Q: What does rVV10 give for orthorhombic GeSe?
A: The softest optical mode frequency at q = 0 (negative if unstable) is 23.58 1/cm.

Q: What does PET-OMat-S (machine-learned potential) give for orthorhombic intermetallic CoCu₂Al₄ (Cmmm, no. 65)?
A: The softest optical mode frequency at q = 0 (negative if unstable) is 104.9 1/cm.

Q: What does r2SCAN give for tetragonal As1 Mg2 Rb2 Sb1 (P4mm, no. 99)?
A: The softest optical mode frequency at q = 0 (negative if unstable) is 64.70 1/cm.

Task: estimate the PBEsol result for hexagonal As1 N2 Sb1 Ti4 (P6̄m2, no. 187).
Answer: softest optical mode frequency at q = 0 (negative if unstable) 96.46 1/cm, phonon-induced electrical resistivity parallel to the basal plane at room temperature 21.96 μΩ-cm, c-axis ρe-ph at room temperature 27.92 μΩ-cm, λep 0.398 and electronic mean free path ℓ at room temperature 5.777 nm

Q: What does PBEsol give for monoclinic As1 In5 N2 P1 Sb1 (Cm, no. 8)?
A: The softest optical mode frequency at q = 0 (negative if unstable) is 37.26 1/cm.

Task: estimate the PBEsol result for tetragonal intermetallic ScZrZnCd (I4/mmm, no. 139) (lattice parameters set to YZrZnCd values).
Answer: softest optical mode frequency at q = 0 (negative if unstable) 70.06 1/cm

Task: estimate the r²SCAN+D3(BJ) result for orthorhombic TiSe₃ (titanium selenide) (Cmcm, no. 63).
Answer: softest optical mode frequency at q = 0 (negative if unstable) 38.00 1/cm

Task: estimate the PET-OMat-S (machine-learned potential) result for cubic NiInGe (nickel indium germanide) (F4̄3m, no. 216).
Answer: softest optical mode frequency at q = 0 (negative if unstable) 140.6 1/cm

Q: What does HSE06 give for orthorhombic Ir₅Si (iridium silicide) (Cmmm, no. 65)?
A: The softest optical mode frequency at q = 0 (negative if unstable) is 72.53 1/cm.

Task: estimate the PBEsol result for orthorhombic intermetallic Mo₂PtNi (Pmmm, no. 47).
Answer: softest optical mode frequency at q = 0 (negative if unstable) 125.4 1/cm, λep 0.435 and electronic mean free path ℓ at room temperature 6.829 nm

Task: estimate the PBEsol result for NaMgBN2 (I-4m2) (-2.25% uniaxial strain along [001]).
Answer: softest optical mode frequency at q = 0 (negative if unstable) 167.2 1/cm, orientationally averaged electronic relative permittivity εr,∞ 3.111, long-wavelength index of refraction (isotropic average) 1.764 and birefringence n∥ − n⊥ relative to the optic axis 0.229

Q: What does PET-OMat-S (machine-learned potential) give for monoclinic intermetallic Ag₂Tl (Cm, no. 8)?
A: The softest optical mode frequency at q = 0 (negative if unstable) is 14.60 1/cm.

Q: What does PET-OMat-S (machine-learned potential) give for MnSn (P213) (on the lattice of MnGe)?
A: The softest optical mode frequency at q = 0 (negative if unstable) is 135.1 1/cm.

Task: estimate the SOGGA result for roquesite (CuInS₂) (under biaxial strain of +2% in the (001) plane).
Answer: softest optical mode frequency at q = 0 (negative if unstable) 67.92 1/cm

Q: What does HSE06 give for rhombohedral As1 I1 Sr2 (R3̄m, no. 166) (+3% strain applied along the [11̄00] axis)?
A: The softest optical mode frequency at q = 0 (negative if unstable) is 47.88 1/cm.

Task: estimate the PBEsol result for tetragonal Mg₄VO₅ (magnesium vanadium oxide) (I4/m, no. 87) (remark: not the ground state).
Answer: softest optical mode frequency at q = 0 (negative if unstable) 251.3 1/cm